DFT results

formula & space group & system & method & result & lab value \\
\hline
cubic GaZnPdRu & F-43m & - & PBEsol+DMFT & electronic heat capacity coefficient γ 3.980 mJ/(mol K²) & - \\
orthorhombic Ga3In2As3S3 & Pmm2 & - & r2SCAN+rVV10 & isochoric heat capacity (50 K) 81 J/(mol K); isochoric heat capacity (100 K) 158 J/(mol K); isochoric heat capacity (200 K) 230 J/(mol K); isochoric heat capacity (298 K) 252 J/(mol K); isochoric heat capacity (600 K) 268 J/(mol K); isochoric heat capacity (1000 K) 273 J/(mol K) & - \\
monoclinic CoFeAs6 & C2/m & - & r2SCAN meta-GGA & energy above hull 8 meV/atom; cohesive energy 3.51 eV/atom; states at Fermi level 0.03 per eV per atom; unenhanced Sommerfeld coefficient 0.64 mJ/(mol K²); density 6.67 g/cm³ & - \\
monoclinic Ru2NbTa6 & C2/m & - & r2SCAN meta-GGA & energy above hull 43 meV/atom; cohesive energy 7.66 eV/atom; states at Fermi level 0.60 per eV per atom; unenhanced Sommerfeld coefficient 12.69 mJ/(mol K²); density 15.07 g/cm³; formation energy with spin-orbit coupling -0.252 eV/atom & - \\
tetragonal Ga2Ag2Ir2TiHf & P-4m2 & using the HfTiIr2Cu2Ga2 cell parameters & PBEsol+DMFT & electronic heat capacity coefficient γ 12.544 mJ/(mol K²) & - \\
orthorhombic Ga6Se & Pmna & - & PET-MAD, harmonic, at constant volume, on a structure that the potential relaxed and DFT didn't & harmonic heat capacity at 298 K by a learned potential 165.9 J/(mol K) & - \\
tetragonal AuRhNb2 & P4/mmm & - & r2SCAN meta-GGA & energy above hull 14 meV/atom; cohesive energy 5.74 eV/atom; states at Fermi level 0.81 per eV per atom; unenhanced Sommerfeld coefficient 7.64 mJ/(mol K²); density 12.24 g/cm³; formation energy with spin-orbit coupling -0.328 eV/atom & - \\
monoclinic HgScY & P21/m & - & r2SCAN meta-GGA & energy above hull 26 meV/atom; cohesive energy 3.31 eV/atom; states at Fermi level 0.37 per eV per atom; unenhanced Sommerfeld coefficient 2.61 mJ/(mol K²); density 7.29 g/cm³; formation energy with spin-orbit coupling -0.504 eV/atom & - \\
monoclinic In2Ni3Te2 & C2/m & biaxially strained by +0.5% in the (100) plane & PBEsol+DMFT & electronic heat capacity coefficient γ 8.057 mJ/(mol K²) & - \\
monoclinic VWMo2Se5Te3 & Pm & under an applied pressure of 4.5 GPa & PBEsol+DMFT & electronic heat capacity coefficient γ 11.82 mJ/(mol K²) & - \\
tetragonal Mn2Rb3Br7 & I4/mmm & - & harmonic phonons (r2SCAN, with PBEsol+U's Born charges) & ratio of the lowest phonon gap's upper edge to its lower (1 if there is no gap) by r2SCAN 1; zero-point energy by r2SCAN 15.7 meV per atom; vibrational entropy at 298 K by r2SCAN 614 J/(mol K); harmonic heat capacity at 298 K by r2SCAN 294 J/(mol K) & - \\
orthorhombic Ru2SrGe2(001) & Fddd & thickness t = 9.7 Å & PBEsol+DMFT & electronic heat capacity coefficient γ 5.350 mJ/(mol K²) & - \\
monoclinic TeO2 & C2 & - & r2SCAN meta-GGA & vibrational entropy (50 K) 10.5 J/(mol K); vibrational entropy (100 K) 25.5 J/(mol K); vibrational entropy (200 K) 52.5 J/(mol K); vibrational entropy (298 K) 73.8 J/(mol K); vibrational entropy (600 K) 119.1 J/(mol K); vibrational entropy (1000 K) 155.4 J/(mol K) & TeO2 (tetragonal, P41212): standard entropy = 70.1 J/(mol K) (298 K) \\
sphalerite-type CdTe & - & - & r2SCAN+rVV10 & vibrational entropy (50 K) 21.4 J/(mol K); vibrational entropy (100 K) 45.2 J/(mol K); vibrational entropy (200 K) 76.2 J/(mol K); vibrational entropy (298 K) 95.4 J/(mol K); vibrational entropy (600 K) 129.8 J/(mol K); vibrational entropy (1000 K) 155.2 J/(mol K) & standard entropy = 100 J/(mol K) (single crystal, 298 K) \\
tetragonal ZnIr5Sc4 & P4/mmm & - & r2SCAN meta-GGA & energy above hull 0.0 meV/atom; cohesive energy 6.28 eV/atom; states at Fermi level 0.22 per eV per atom; unenhanced Sommerfeld coefficient 5.3 mJ/(mol K²); density 12.58 g/cm³; formation energy with spin-orbit coupling -0.937 eV/atom & - \\
BeAl2TiO6 & Pnma & - & r2SCAN, harmonic & ratio of the lowest phonon gap's upper edge to its lower (1 if there is no gap) by r2SCAN 1; zero-point energy by r2SCAN 92.6 meV per atom; vibrational entropy at 298 K by r2SCAN 109 J/(mol K) & - \\
Ba5Zn2(BO3)4F2 & C2/c & - & r2SCAN meta-GGA & vibrational entropy (50 K) 62 J/(mol K); vibrational entropy (100 K) 192 J/(mol K); vibrational entropy (200 K) 415 J/(mol K); vibrational entropy (298 K) 582 J/(mol K); vibrational entropy (600 K) 935 J/(mol K); vibrational entropy (1000 K) 1228 J/(mol K) & - \\
tetragonal Nb2YSi2 & I4/mmm & - & r2SCAN meta-GGA & energy above hull 61 meV/atom; cohesive energy 6.00 eV/atom; states at Fermi level 0.33 per eV per atom; unenhanced Sommerfeld coefficient 3.85 mJ/(mol K²); density 5.83 g/cm³ & - \\
tetragonal Ag2Fr3Br7 & I4/mmm & - & r2SCAN+rVV10 & energy above hull 9 meV/atom; states at Fermi level 0.19 per eV per atom; unenhanced Sommerfeld coefficient 5.5 mJ/(mol K²); density 5.74 g/cm³; formation energy with spin-orbit coupling -1.222 eV/atom & - \\
monoclinic Be2MgS3 & Cc & - & r2SCAN meta-GGA & vibrational entropy (50 K) 4.8 J/(mol K); vibrational entropy (100 K) 22.2 J/(mol K); vibrational entropy (200 K) 69.0 J/(mol K); vibrational entropy (298 K) 111.6 J/(mol K); vibrational entropy (600 K) 203.4 J/(mol K); vibrational entropy (1000 K) 276.6 J/(mol K) & - \\
La7Sn3C2 & Cmmm & - & r2SCAN meta-GGA & energy above hull 48 meV/atom; cohesive energy 5.01 eV/atom; states at Fermi level 0.56 per eV per atom; unenhanced Sommerfeld coefficient 15.7 mJ/(mol K²); density 6.45 g/cm³; formation energy with spin-orbit coupling -0.638 eV/atom & - \\
La3AgAu3 & Imm2 & - & r2SCAN meta-GGA & energy above hull 36 meV/atom; cohesive energy 4.31 eV/atom; states at Fermi level 0.70 per eV per atom; unenhanced Sommerfeld coefficient 11.62 mJ/(mol K²); density 9.84 g/cm³; formation energy with spin-orbit coupling -0.773 eV/atom & - \\
orthorhombic Hf2N2S & Immm & - & r2SCAN meta-GGA & vibrational entropy (50 K) 10.5 J/(mol K); vibrational entropy (100 K) 35.0 J/(mol K); vibrational entropy (200 K) 79.5 J/(mol K); vibrational entropy (298 K) 115.5 J/(mol K); vibrational entropy (600 K) 191.5 J/(mol K); vibrational entropy (1000 K) 252.5 J/(mol K) & - \\
M'-TaLuO4 & P2/c & - & GGA-PBEsol & lowest optical phonon at the zone centre (negative if imaginary) 100.1 cm⁻¹; mean linear thermal expansion coefficient at 300 K 9.221 10⁻⁶/K; mean Grüneisen parameter at 300 K 1.433; heat capacity at constant pressure at 300 K 115.62 J/(mol K); entropy at 298.15 K 122.04 J/(mol K) & - \\
monoclinic ZnRuSb6 & C2/m & - & r2SCAN+rVV10 & energy above hull 95 meV/atom; cohesive energy 3.18 eV/atom; states at Fermi level 0.47 per eV per atom; unenhanced Sommerfeld coefficient 8.80 mJ/(mol K²); density 7.07 g/cm³; formation energy with spin-orbit coupling -0.038 eV/atom & - \\
monoclinic PuNiLaS4 & P21/m & - & r2SCAN meta-GGA & energy above hull 74 meV/atom; cohesive energy 5.12 eV/atom; states at Fermi level 0.56 per eV per atom; unenhanced Sommerfeld coefficient 9.24 mJ/(mol K²); density 6.48 g/cm³; formation energy with spin-orbit coupling -1.735 eV/atom & - \\
hexagonal Zr3Hf4 & P63/m & - & r2SCAN meta-GGA & energy above hull 27 meV/atom; cohesive energy 6.07 eV/atom; states at Fermi level 0.71 per eV per atom; unenhanced Sommerfeld coefficient 11.69 mJ/(mol K²); density 10.25 g/cm³; formation energy with spin-orbit coupling 0.006 eV/atom & - \\
rhombohedral InP2S6 & R3 & - & r2SCAN+rVV10 & vibrational entropy (50 K) 30.6 J/(mol K); vibrational entropy (100 K) 88.2 J/(mol K); vibrational entropy (200 K) 186.3 J/(mol K); vibrational entropy (298 K) 259.2 J/(mol K); vibrational entropy (600 K) 403.2 J/(mol K); vibrational entropy (1000 K) 514.8 J/(mol K) & - \\
orthorhombic BiSnPd2 & Pbcm & - & r2SCAN meta-GGA & energy above hull 18 meV/atom; cohesive energy 3.82 eV/atom; states at Fermi level 0.47 per eV per atom; unenhanced Sommerfeld coefficient 4.40 mJ/(mol K²); density 10.51 g/cm³; formation energy with spin-orbit coupling -0.355 eV/atom & - \\
monoclinic Al5Co2 & C2/m & - & PBEsol+DMFT & electronic heat capacity coefficient γ 7.175 mJ/(mol K²) & - \\
orthorhombic CrTbO3 & Pnma & - & r2SCAN+U & isochoric heat capacity (50 K) 12.5 J/(mol K); isochoric heat capacity (100 K) 35.0 J/(mol K); isochoric heat capacity (200 K) 73.5 J/(mol K); isochoric heat capacity (298 K) 95.0 J/(mol K); isochoric heat capacity (600 K) 115.5 J/(mol K); isochoric heat capacity (1000 K) 121.5 J/(mol K) & - \\
V2WCr2 & Cmcm & - & r2SCAN meta-GGA & energy above hull 67 meV/atom; cohesive energy 4.83 eV/atom; states at Fermi level 0.74 per eV per atom; unenhanced Sommerfeld coefficient 8.70 mJ/(mol K²); density 9.85 g/cm³; formation energy with spin-orbit coupling 0.034 eV/atom & - \\